r²SCAN gives tetragonal Ca2Pt4CuSn3 (P-4m2, No. 115) a magnitude of e²qQ/h at the Cu site of 3.49 MHz and a max. NQR freq. (Cu) of 1.75 MHz.

r2SCAN+rVV10 predicts that orthorhombic Ba4As2O (Cmce, No. 64) has a magnitude of e²qQ/h at the O site of 2.94 MHz and a max. NQR freq. (O) of 0.881 MHz.

r²SCAN gives hexagonal Cu2ZrIn (P63/mmc, No. 194) a magnitude of e²qQ/h at the Zr site of 7.10 MHz, a max. NQR freq. (Zr) of 2.13 MHz, an electric field gradient Vzz at In of 13.2 ×10²¹ V/m², an EFG asymmetry (In) of 0.00, a magnitude of e²qQ/h at the In site of 247 MHz and a max. NQR freq. (In) of 41.2 MHz.

r²SCAN predicts that tetragonal SrRu4Sn6 (I-42m, No. 121) has a magnitude of e²qQ/h at the Ru site of 57.8 MHz and a max. NQR freq. (Ru) of 17.3 MHz.

r²SCAN predicts that tetragonal HfZrRu (I4mm, No. 107) has a magnitude of e²qQ/h at the Zr site of 11.0 MHz, a max. NQR freq. (Zr) of 3.29 MHz, an electric field gradient Vzz at Ru of -0.17 ×10²¹ V/m², an EFG asymmetry (Ru) of 0.00, a magnitude of e²qQ/h at the Ru site of 1.85 MHz and a max. NQR freq. (Ru) of 0.556 MHz.

r²SCAN predicts that orthorhombic Zr3NiIr2Ga2Al (Amm2, No. 38) has a magnitude of e²qQ/h at the Ga site of 11.9 MHz, a max. NQR freq. (Ga) of 6.78 MHz, an electric field gradient Vzz at Al of -0.84 ×10²¹ V/m², an EFG asymmetry (Al) of 0.93, a magnitude of e²qQ/h at the Al site of 2.99 MHz and a max. NQR freq. (Al) of 0.798 MHz.

r²SCAN predicts that tetragonal Ti5MoBi2 (I4/mmm, No. 139) has a magnitude of e²qQ/h at the Bi site of 12.4 MHz and a max. NQR freq. (Bi) of 2.07 MHz.

r²SCAN predicts that rhombohedral NaLi2SbCl6 (R3, No. 146) has a magnitude of e²qQ/h at the Sb site of 58.0 MHz and a max. NQR freq. (Sb) of 17.4 MHz.

r2SCAN+rVV10 predicts that KLiInI3 (P21/m) has a magnitude of e²qQ/h at the Li site of 0.033 MHz, a max. NQR freq. (Li) of 0.018 MHz, an electric field gradient Vzz at In of -4.07 ×10²¹ V/m², an EFG asymmetry (In) of 0.31, a magnitude of e²qQ/h at the In site of 75.9 MHz and a max. NQR freq. (In) of 12.6 MHz.

r²SCAN gives tetragonal Mn2NbGa (P4/mmm, No. 123) a magnitude of e²qQ/h at the Nb site of 33.3 MHz, a max. NQR freq. (Nb) of 5.55 MHz, an electric field gradient Vzz at Ga of -7.66 ×10²¹ V/m², an EFG asymmetry (Ga) of 0.00, a magnitude of e²qQ/h at the Ga site of 31.7 MHz and a max. NQR freq. (Ga) of 15.8 MHz.

r2SCAN+U predicts that tetragonal LiCoAlF6 (P42nm, No. 102) has a magnitude of e²qQ/h at the Co site of 102 MHz, a max. NQR freq. (Co) of 21.7 MHz, an electric field gradient Vzz at Al of 0.40 ×10²¹ V/m², an EFG asymmetry (Al) of 0.93, a magnitude of e²qQ/h at the Al site of 1.43 MHz and a max. NQR freq. (Al) of 0.384 MHz.

r2SCAN+rVV10 predicts that monoclinic C18H12N2NiS2 (P21/c, No. 14) has a magnitude of e²qQ/h at the Ni site of 22.9 MHz, a max. NQR freq. (Ni) of 11.5 MHz, an electric field gradient Vzz at S of 17.8 ×10²¹ V/m², an EFG asymmetry (S) of 0.49, a magnitude of e²qQ/h at the S site of 29.8 MHz and a max. NQR freq. (S) of 15.5 MHz.